Computed values

Crystal & Symmetry & Theory & Remark & Result \\
\hline
ordered CuI$_{0.75}$Br$_{0.25}$ & Cm, #8 & HSE06 & - & calculated least direct gap 1.67 eV \\
strontium metaborate & Pbcn, #60 & HSE06 & - & calculated least direct gap 6.93 eV \\
lanthanum praseodymium nitride (La$_{4}$PrN$_{5}$) & Immm, #71 & HSE06 & 4f levels left out & calculated least direct gap 0.77 eV \\
ZrRuIrGa intermetallic & F$\bar{4}$3m, #216 & HSE06 & - & calculated least direct gap 0.33 eV; calculated band gap with spin-orbit coupling 0.22 eV; calculated least direct gap with spin-orbit coupling 0.28 eV \\
C$_{16}$H$_{24}$N$_{6}$O$_{8}$ & P$\bar{1}$, #2 & HSE06 & - & calculated least direct gap 5.02 eV; calculated band gap with spin-orbit coupling 4.98 eV \\
rubidium potassium platinum phosphide (RbKPtP$_{2}$) & Cmcm, #63 & HSE06 & - & calculated least direct gap 1.26 eV; calculated band gap with spin-orbit coupling 1.18 eV; calculated least direct gap with spin-orbit coupling 1.20 eV \\
FeVMoO7 & P-1 & r2SCAN+U & - & calculated least direct gap 2.74 eV \\
ZrCoRuGa intermetallic & F$\bar{4}$3m, #216 & HSE06 & - & calculated least direct gap 0.56 eV \\
sodium mercury telluride (Na$_{2}$HgTe$_{2}$) & I$\bar{4}$2d, #122 & HSE06 & - & calculated least direct gap 1.49 eV; calculated band gap with spin-orbit coupling 1.20 eV \\
As2 S1 Te2 & R$\bar{3}$m, #166 & HSE06 & - & calculated least direct gap 1.07 eV; calculated band gap with spin-orbit coupling 0.82 eV; calculated least direct gap with spin-orbit coupling 0.84 eV \\
sodium titanium chloride (NaTi$_{2}$Cl$_{6}$) & C2/m, #12 & HSE06 & - & calculated least direct gap 1.02 eV \\
Cl8 Cs1 H2 W1 & P$\bar{1}$, #2 & HSE06 & - & calculated least direct gap 1.47 eV \\
C2H5ClZn & Pbca & HSE06 & - & calculated least direct gap 4.83 eV; calculated band gap with spin-orbit coupling 4.78 eV \\
calcium silver tin sulfide (CaAg$_{2}$SnS$_{4}$) & I$\bar{4}$2m, #121 & HSE06 & - & calculated least direct gap 2.10 eV; calculated band gap with spin-orbit coupling 2.09 eV; calculated least direct gap with spin-orbit coupling 2.09 eV \\
IrPtP4 & Pbca & HSE06 & - & calculated least direct gap 1.44 eV; calculated band gap with spin-orbit coupling 1.30 eV \\
monoclinic F6K5Rb & C2/m, no. 12 & HSE06 & - & calculated least direct gap 8.14 eV; calculated band gap with spin-orbit coupling 8.11 eV \\
I6 K1 Li1 Te1 & P312, #149 & HSE06 & - & calculated least direct gap 2.50 eV; calculated band gap with spin-orbit coupling 2.01 eV; calculated least direct gap with spin-orbit coupling 2.03 eV \\
Cr(SO4)F & C2/c & HSE06 & - & calculated least direct gap 4.76 eV \\
Ba3Al2N4 & Pnna & HSE06 & - & calculated least direct gap 2.69 eV; calculated band gap with spin-orbit coupling 2.59 eV \\
cesium metatitanate & Cmcm, #63 & HSE06 & - & calculated least direct gap 5.18 eV; density 4.24 g/cm³; energy above competing phases 7 meV/atom \\
F9 Ge1 Ta1 & R$\bar{3}$, #148 & HSE06 & - & calculated least direct gap 7.13 eV \\
cesium copper manganese sulfide (Cs$_{2}$CuMnS$_{4}$) & Fddd, #70 & HSE06 & - & calculated least direct gap 1.01 eV \\
potassium sodium erbium bromide (K$_{2}$NaErBr$_{6}$) & P2$_{1}$/c, #14 & HSE06 & 4f levels left out & calculated least direct gap 5.94 eV \\
Cl1 Cu1 S2 & P2$_{1}$/c, #14 & HSE06 & - & calculated least direct gap 1.86 eV; calculated band gap with spin-orbit coupling 1.85 eV \\
CsSnPS4 & Pnma & r2SCAN+rVV10 & - & calculated least direct gap 2.16 eV; calculated band gap with spin-orbit coupling 2.09 eV \\
Ac2 H1 Li1 S3 & Immm, #71 & HSE06 & - & calculated least direct gap 2.93 eV; calculated band gap with spin-orbit coupling 1.99 eV; calculated least direct gap with spin-orbit coupling 2.90 eV \\
thallium cobalt chloride (TlCoCl$_{4}$) & P$\bar{1}$, #2 & HSE06 & - & calculated least direct gap 1.85 eV; calculated band gap with spin-orbit coupling 1.81 eV \\
lead osmium fluoride (PbOsF$_{7}$) & P$\bar{1}$, #2 & HSE06 & - & calculated least direct gap 3.59 eV \\
barium pyrosulfate & P$\bar{1}$, #2 & HSE06 & - & calculated least direct gap 7.02 eV; calculated band gap with spin-orbit coupling 7.02 eV \\
barium niobium oxide (Ba$_{4}$Nb$_{2}$O$_{9}$) & P6$_{3}$/m, #176 & HSE06 & - & calculated least direct gap 5.16 eV; calculated band gap with spin-orbit coupling 5.15 eV \\
barium aluminum antimonide (BaAl$_{2}$Sb$_{2}$) & R$\bar{3}$m, #166 & HSE06 & - & calculated least direct gap 0.73 eV; calculated band gap with spin-orbit coupling 0.05 eV; calculated least direct gap with spin-orbit coupling 0.70 eV \\
Ca3AsP & Pnma & HSE06 & - & calculated least direct gap 1.87 eV \\